DFT results

Calculations on Rh2Pt2Cu (space group C2/m, No. 12) with r2SCAN yield a second-order elastic constant C46 of 4.5 GPa.